DFT results

With r²SCAN with HSE06 band edges, we obtain for the point defect $\mathrm{H_{i}}$ in wurtzite InN (P6$_{3}$mc, #186) (in the growth that favours it most) a formation energy with Fermi level at valence band top (charge +1) of -0.11 eV and a formation energy with Fermi level at valence band top (charge 0) of 0.56 eV.
Calculations on the point defect $\mathrm{Li_{Mg}}$ in La$_{2}$MgZnTe$_{5}$ (Cmc2$_{1}$, #36) (in the growth that favours it most) with r²SCAN+rVV10 with HSE06 band edges yield a formation energy with Fermi level at valence band top (charge 0) of 0.74 eV and a formation energy with Fermi level at valence band top (charge -1) of 0.76 eV.
Calculations on the point defect $\mathrm{F_{S}}$ in CaY$_{2}$S$_{4}$ (Pnma, #62) (site 4c at 0.03 0.25 0.88, in the growth that favours it most) with r²SCAN with HSE06 band edges (remark: further charges may be stable) yield a formation energy with Fermi level at valence band top (charge +1) of -1.33 eV and a formation energy with Fermi level at valence band top (charge 0) of 1.10 eV.
With r²SCAN+rVV10 with HSE06 band edges, we obtain for the point defect $\mathrm{V_{Se}}$ in BaAsSe$_{3}$ (P2$_{1}$/c, #14) (site 4e at 0.36 0.5 0.27, in the growth that favours it most) (remark: further charges may be stable) a formation energy with Fermi level at valence band top (charge +2) of 0.42 eV, a formation energy with Fermi level at valence band top (charge +1) of 0.38 eV and a formation energy with Fermi level at valence band top (charge 0) of 0.62 eV.
Calculations on the point defect $\mathrm{P_{Si}}$ in ekanite (Ca$_{2}$ThSi$_{8}$O$_{20}$) (in the growth that favours it most) with r²SCAN with HSE06 band edges yield a formation energy with Fermi level at valence band top (charge +1) of -2.66 eV, a formation energy with Fermi level at valence band top (charge 0) of 2.99 eV and a formation energy with Fermi level at valence band top (charge -1) of 7.45 eV.
Calculations on the point defect $\mathrm{O_{N}}$ in Zn(N$_{3}$)$_{2}$ (P2$_{1}$/c, #14) (site 4e at 0.16 0.54 0.67, in equilibrium with the phases into which the crystal would decompose) with r²SCAN+rVV10 with HSE06 band edges yield a formation energy with Fermi level at valence band top (charge +1) of 0.25 eV, a formation energy with Fermi level at valence band top (charge 0) of 2.20 eV and a formation energy with Fermi level at valence band top (charge -1) of 3.61 eV.
Calculations on Ca vacancy in Ca2P2S6 (P21/c) (in the growth that favours it most) with r²SCAN with HSE06 band edges (remark: further charges may be stable) yield a formation energy with Fermi level at valence band top (charge 0) of 2.55 eV and a formation energy with Fermi level at valence band top (charge -2) of 4.09 eV.
With r²SCAN with HSE06 band edges, we obtain for the point defect $\mathrm{Tm_{Mg}}$ in α-PbO2-type MgF$_{2}$ (in the growth that favours it most) (remark: further charges may be stable) a formation energy with Fermi level at valence band top (charge +1) of -6.28 eV and a formation energy with Fermi level at valence band top (charge -1) of 12.45 eV.
Calculations on the point defect $\mathrm{Ga_{Ti}}$ in anatase TiO$_{2}$ (I4$_{1}$/amd, #141) (in the growth that favours it most) with r²SCAN with HSE06 band edges yield a formation energy with Fermi level at valence band top (charge +3) of -0.49 eV, a formation energy with Fermi level at valence band top (charge +2) of 0.18 eV and a formation energy with Fermi level at valence band top (charge -1) of 2.83 eV.
With r²SCAN+rVV10 with HSE06 band edges, we obtain for the point defect $\mathrm{Se_{Si}}$ in SnSiSe$_{3}$ (P2$_{1}$/c, #14) (in the growth that favours it most) (remark: further charges may be stable) a formation energy with Fermi level at valence band top (charge +2) of 1.63 eV, a formation energy with Fermi level at valence band top (charge 0) of 2.43 eV, a formation energy with Fermi level at valence band top (charge -1) of 3.30 eV, a formation energy with Fermi level at valence band top (charge -2) of 4.39 eV, a formation energy with Fermi level at valence band top (charge -3) of 5.66 eV and a formation energy with Fermi level at valence band top (charge -4) of 7.00 eV.
With r²SCAN with HSE06 band edges, we obtain for the point defect $\mathrm{V_{Hf}}$ in CaBi$_{2}$HfO$_{6}$ (R3, #146) (in the growth that favours it most) a formation energy with Fermi level at valence band top (charge -4) of 9.49 eV.
With r²SCAN with HSE06 band edges, we obtain for the point defect $\mathrm{N_{S}}$ in Cu$_{2}$ZnSnSeS$_{3}$ (P1, #1) (site 1a at 0.11 0.65 0.74, in the growth that favours it most) (remark: further charges may be stable) a formation energy with Fermi level at valence band top (charge -1) of 3.23 eV.
Calculations on the point defect $\mathrm{Li_{Cd}}$ in MgCdTe$_{2}$ (Pmc2$_{1}$, #26) (in the growth that favours it most) with r²SCAN+rVV10 with HSE06 band edges (remark: further charges may be stable) yield a formation energy with Fermi level at valence band top (charge +1) of 1.33 eV, a formation energy with Fermi level at valence band top (charge 0) of 1.04 eV and a formation energy with Fermi level at valence band top (charge -1) of 1.38 eV.
With r²SCAN+rVV10 with HSE06 band edges, we obtain for the point defect $\mathrm{Mg_{Sn}}$ in Mg$_{4}$SnSe$_{6}$ (Cc, #9) (in the growth that favours it most) (remark: further charges may be stable) a formation energy with Fermi level at valence band top (charge 0) of 1.45 eV, a formation energy with Fermi level at valence band top (charge -1) of 2.76 eV and a formation energy with Fermi level at valence band top (charge -2) of 4.32 eV.
With r²SCAN with HSE06 band edges, we obtain for the point defect $\mathrm{Ni_{Ta}}$ in Ba$_{3}$CdTa$_{2}$O$_{9}$ (P-3m1, #164) (in the growth that favours it most) a formation energy with Fermi level at valence band top (charge +1) of 0.61 eV, a formation energy with Fermi level at valence band top (charge -1) of 3.01 eV, a formation energy with Fermi level at valence band top (charge -2) of 5.52 eV and a formation energy with Fermi level at valence band top (charge -3) of 8.14 eV.
With r²SCAN with HSE06 band edges, we obtain for the point defect $\mathrm{V_{S}}$ in Mg$_{2}$SeS (P3m1, #156) (in the growth that favours it most) a formation energy with Fermi level at valence band top (charge +2) of -2.81 eV, a formation energy with Fermi level at valence band top (charge +1) of -0.55 eV, a formation energy with Fermi level at valence band top (charge 0) of 1.49 eV, a formation energy with Fermi level at valence band top (charge -1) of 5.43 eV and a formation energy with Fermi level at valence band top (charge -2) of 10.00 eV.